Zr2FeIr3Si4 (P-4m2) / r2SCAN / number of electrons in occupied 3p states per Si atom 2.9 / Si 3p-band center vs. EF (occupied states) -4.36 eV
Ti6GaGe (P-6m2) / r2SCAN / Fermi-level DOS projected onto Ti 3d orbitals (per eV per Ti atom) 0.64 / Fermi-level DOS projected onto Ga 4s orbitals (per eV per Ga atom) 0.006 / Fermi-level DOS projected onto Ga 4p orbitals (per eV per Ga atom) 0.22 / Fermi-level DOS projected onto Ge 4s orbitals (per eV per Ge atom) 0.007 / Fermi-level DOS projected onto Ge 4p orbitals (per eV per Ge atom) 0.17
Zr3NiO (Cmcm), -0.75% biaxial strain in the (010) plane / r2SCAN / lowest q = 0 optical phonon frequency ν_opt (minus sign if imaginary) 88.10 cm^-1
Sr₂LaMg (P4mm, no. 99) / r2SCAN / number of electrons in occupied 5d states per La atom 2.8 / La 5d-band center vs. EF (occupied states) -0.89 eV / number of electrons in occupied 4f states per La atom 0.1 / La 4f-band center vs. EF (occupied states) -0.56 eV
Mg₂PdCu (P4/mmm, no. 123) / r2SCAN (remark: metallic, and in good metals electrons carry most of the heat) / B/G 2.58 / compressional wave velocity 4.82 km s⁻¹ / S-wave velocity VS 2.44 km s⁻¹ / vm 2.73 km s⁻¹ / Debye temperature 326 K / glass limit of κ_lat 0.87 W/m·K
ScCuSe₂ (P4̄2₁m, no. 113), lattice fixed to that of ScCuS₂ / r2SCAN+D3(BJ) / lowest q = 0 optical phonon frequency ν_opt (minus sign if imaginary) 68.04 cm^-1
PbSi5C4Ge2 (P3m1) / SevenNet-0 (machine-learned potential) (remark: doubtful: it relaxed to a cell whose proportions differ from the given one's by over 8%) / formation enthalpy 0.35 eV/atom
RhSeF (C2/m, no. 12) / r2SCAN+rVV10 / rms vibrational amplitude of rhodium along a single axis at T = 298 K 0.086 Å / rms vibrational amplitude of selenium along a single axis at T = 298 K 0.090 Å / rms vibrational amplitude of fluorine along a single axis at T = 298 K 0.107 Å
KTP-type KGeO(PO₄), N atom occupying an O lattice site, 4a (0.11, 0.81, 0.53), allowed μi giving the lowest defect ΔHf / r2SCAN with HSE06 band edges / energy of formation for net charge +1 with the electron chemical potential at the VBM 2.81 eV / energy of formation for net charge 0 with the electron chemical potential at the VBM 3.05 eV / energy of formation for net charge -1 with the electron chemical potential at the VBM 5.54 eV
La₂O₂Te (I4/mmm, no. 139), geometry: r2SCAN / B3LYP / computed direct gap Eg^dir 3.55 eV
Sc₄TiC₄ (I4/m, no. 87) / MACE-MPA-0 (machine-learned potential) (remark: without LO-TO splitting) / highest Γ-point phonon frequency 619 cm^-1
Li₂Mn(CO₃)₂(O₂) (P1̄, no. 2) / r2SCANh / net magnetic moment μ 0.00 μ_B/atom
V₂Cu₃ (I4/mmm, no. 139) / MACE-MPA-0 (machine-learned potential) / C11 222.4 GPa / C12 61.05 GPa / C13 109.2 GPa / C33 167.1 GPa / C44 96.13 GPa
tetragonal CaWO₄ / r2SCAN0 / Debye temperature 361 K [measured: Debye temperature 349.5 K (tetragonal, 293 K, from elastic constants, Hill average of measured adiabatic single-crystal elastic constants)]
FrNiAlF₆ (Imma, no. 74) / r2SCAN+U / energy above the ground-state hull 0.0 meV atom⁻¹ / ρ_calc 5.41 g/cc / ΔHf (incl. SOC) -3.234 eV/atom
SnBi₂Sb₂ (P3̄m1, no. 164), (011̄5) facet / r2SCAN / E_surf 0.30 J m⁻²
Y₀.₆Hf₀.₄O₁.₄₆N₀.₁₆ deposited on single-layer tungsten disulfide / r2SCAN with hybrid band edges (remark: a learned potential made the glass; this method failed its lab check) / electron barrier height 2.778 eV / hole barrier height 0.283 eV
NaMn(AsO₄)(CO₃) (P2₁, no. 4) / r2SCAN+U / magnitude of the As quadrupole coupling constant 12.9 MHz / highest ν_NQR(As) 6.66 MHz
Y₂Zn (I4/mcm, no. 140) / MACE-MPA-0 (machine-learned potential) / C44 21.42 GPa / νH 0.343
BaZrSe₂S (P4/mmm, no. 123) / r2SCAN+rVV10 shifted to the HSE06 gap / index of refraction at 589 nm for light polarized perpendicular to the c-axis 3.43 / index of refraction along c at a wavelength of 589 nm 3.25
Mg2Ir3Ga2 (R-3m) / r2SCAN / magnesium electric field gradient (Vzz) -1.52 ×10²¹ V/m² / η of the EFG at Mg 0.00 / magnitude of the Mg quadrupole coupling constant 7.29 MHz / highest ν_NQR(Mg) 2.19 MHz / gallium electric field gradient (Vzz) 8.09 ×10²¹ V/m² / η of the EFG at Ga 0.00
MgCr₂SnSe₆ (R3, no. 146) / r2SCAN / rms vibrational amplitude of magnesium in the c direction at 298 K 0.117 Å / root mean square atomic displacement (Mg, ⊥ c, 298 K) 0.103 Å / rms vibrational amplitude of chromium in the c direction at 298 K 0.086 Å / root mean square atomic displacement (Cr, ⊥ c, 298 K) 0.080 Å / rms vibrational amplitude of tin in the c direction at 298 K 0.093 Å / root mean square atomic displacement (Sn, ⊥ c, 298 K) 0.087 Å
IrPTe (P2₁3, no. 198) / r2SCAN / ion-clamped dielectric constant 16.2 / ionic dielectric constant 4.42 / n 4.02 / birefringence magnitude 0.000 / normal-incidence reflectivity from ε∞ 0.362 / high-frequency polarizability α∞ 11.1 Å³ per formula unit
C16H13BrFN3O2S (P-1) / r2SCAN with spin–orbit coupling / spin-orbit-induced spin splitting in the valence band 0.00 meV / valence-band spin-splitting coefficient α 0.00 eV Å / magnitude of the conduction-band spin splitting 0.00 meV / k-linear conduction-band spin-splitting coefficient 0.00 eV Å
BaV8O16 (P-1), (001) surface, ending in half a plane of O over Ba and, on the other side, ending in half a plane of O over 2 V / r2SCAN / average surface energy of the two slab faces 0.99 J m⁻² / directionally averaged mean tensile surface stress f -0.7 N/m
SrMn₂Bi₂ (I4/mmm, no. 139), under 0.5 GPa pressure / r2SCAN+rVV10 / largest local spin magnetic moment μ_spin 4.309 μ_B
SrFeCr₂O₈ (C2/m, no. 12) / HSE06 / computed direct gap Eg^dir 1.45 eV
MgAl₃SiAs₅ (C222₁, no. 20), temperature: 300 / r2SCAN / largest eigenvalue of κ_lat (r2SCAN, phonon BTE, T = 300 K) 35.26 W/m·K / directionally averaged lattice thermal conductivity κl at room temperature for a monoisotopic composition (Peierls–Boltzmann equation, r2SCAN) 31.97 W/m·K / τ_4ph⁻¹/τ_tot⁻¹ for heat-carrying modes (r2SCAN-BTE, T = 300 K) 11.4 % / r2SCAN BTE mean free path Λ50 at 50% thermal conductivity accumulation at room temperature 321.4 nm / κ_lat along the a axis at room temperature from the phonon Boltzmann equation in r2SCAN 25.12 W/m·K / b-axis lattice thermal conductivity at room temperature from the Boltzmann transport equation with r2SCAN 35.26 W/m·K
ordered LaGe₀.₇₅Si₀.₂₅ (Pmm2, no. 25) / r2SCAN / elastic modulus c44 38.9 GPa / elastic modulus c55 31.3 GPa / elastic modulus c66 72.8 GPa
ordered Y₃CTe₁.₅S₀.₅ (C2/m, no. 12) / r2SCAN (remark: metallic, and in good metals electrons carry most of the heat) / B/G 1.48 / compressional wave velocity 5.31 km s⁻¹ / S-wave velocity VS 3.17 km s⁻¹ / vm 3.51 km s⁻¹ / Debye temperature 366 K / glass limit of κ_lat 0.80 W/m·K
TiSn3 (P42/mnm) / r2SCAN / net magnetic moment μ 0.00 μ_B/atom
Ru₂Si/silicon(110), with segregated Hf / r2SCAN with HSE06 band edges (remark: this method failed its lab check) / electron Schottky barrier 0.48 eV / hole Schottky barrier 0.64 eV